Task: estimate the r²SCAN result for Mg3GaSn2 (space group C2/c).
Answer: interband contribution to ε$_{2}$ at 3 eV 11 and interband contribution to ε$_{2}$ at 5 eV 2.2

Q: What does PBEsol+D3(BJ) give for orthorhombic SbPS$_{3}$ (space group #31) (remark: doubtful: it includes the strain energy of another functional's geometry)?
A: The ΔH$_{f}$ is -0.28 eV/atom.

Q: What does HSE06 give for rhombohedral Hf$_{2}$AlC (space group #166)?
A: The second-order elastic constant C$_{13}$ is 63.29 GPa, the second-order elastic constant C$_{33}$ is 259.3 GPa, the second-order elastic constant C$_{44}$ is 91.12 GPa, the polycrystalline Poisson's ratio ν (Hill average) is 0.205, the polycrystalline longitudinal elastic wave velocity v$_{l}$ is 5.279 km/s and the shear sound speed (polycrystalline) is 3.216 km/s.

Task: estimate the r²SCAN result for ScAl3 (space group P63/mmc).
Answer: Δ$_{SC}$ 0.066 meV, London length λ$_{L}$ 46 nm, coherence length ξ 1400 nm, γ (with electron-phonon mass enhancement) 5.5 mJ/(K² mol of formula units), spin-summed Fermi-level DOS 0.42 per eV per atom and unscreened plasma frequency 5.0 eV

Task: estimate the r²SCAN result for tetragonal Ba$_{2}$Au$_{2}$Al$_{6}$Ge$_{3}$ (space group #107).
Answer: Ba-5d N(E$_{F}$) per eV per Ba atom 0.28, Au-5d N(E$_{F}$) per eV per Au atom 0.046, Al-3p N(E$_{F}$) per eV per Al atom 0.17, Ge-4s N(E$_{F}$) per eV per Ge atom 0.019 and Ge-4p N(E$_{F}$) per eV per Ge atom 0.18

Q: What does r2SCAN+rVV10 shifted to the HSE06 gap give for monoclinic ordered K$_{1.5}$Na$_{0.5}$CeS$_{3}$ (space group #12)?
A: The calculated onset–gap separation (E$_{onset}$ − E$_{gap}$) is 0.11 eV, the lowest photon energy with direct absorption coefficient α$_{dir}$ ≥ 10 μm⁻¹ is 2.69 eV, the α$_{direct}$ at λ = 589 nm is 0.00 per μm and the maximum theoretical PV efficiency for a 0.5-micrometer-thick absorber (direct absorption only) is 10.2 %.

Task: estimate the r²SCAN result for Ag on the Zn site (Ag$_{\mathrm{Zn}}$) (site 3 of 3) in orthorhombic La$_{2}$CuZn$_{4}$Ga$_{3}$ (space group #21) (substitution level 1/12).
Answer: N(E) within ~0.4 eV of E$_{F}$ 0.420 states/eV per atom

Q: What does PBEsol give for tetragonal AlSb$_{2}$O$_{4}$Br (space group #123)?
A: The lowest Γ-point phonon frequency excluding acoustic modes (imaginary reported as negative) is -104.9 cm^-1, the average ε$_{∞}$ is 6.512, the photon energy at which the absorption coefficient reaches 10 μm⁻¹ is 2.980 eV, the reflectivity R(λ = 589 nm) is 23.70 %, the RI at 589 nm is 2.896 and the 589 nm extinction coefficient is 0.067.

Q: What does HSE06 with spin–orbit coupling give for holes in SrTa2N4 (space group Cmcm)?
A: The Seebeck coefficient at 900 K and a carrier concentration of 1e+18 cm⁻³ is 711 μV K⁻¹, the Seebeck coefficient at 900 K and a carrier concentration of 1e+19 cm⁻³ is 572 μV K⁻¹, the Seebeck coefficient at 900 K and a carrier concentration of 1e+20 cm⁻³ is 376 μV K⁻¹ and the Seebeck coefficient at 900 K and a carrier concentration of 1e+21 cm⁻³ is 186 μV K⁻¹.

Task: estimate the r²SCAN result for Hf3Al3C5 (space group P63/mmc).
Answer: unscreened Drude plasma frequency ħω_p 3.64 eV, minimum unscreened ħω_p over polarizations 0.55 eV, first (lowest) plasmon energy 1.20 eV, interband threshold energy E$_{ib}$ 1.41 eV, extent of the optically clear region above the plasmon energy 0.21 eV and solar energy absorption of an opaque layer 59 %

Task: estimate the r²SCAN result for BaPt2Al5 (space group Immm).
Answer: real permittivity ε′ at 633 nm -5.1 and Im(ε) at 633 nm 16

Task: estimate the r2SCAN with spin–orbit coupling result for triclinic ZnAl$_{2}$Se$_{3}$S (space group #1).
Answer: r²SCAN energy gap with spin-orbit interaction 2.93 eV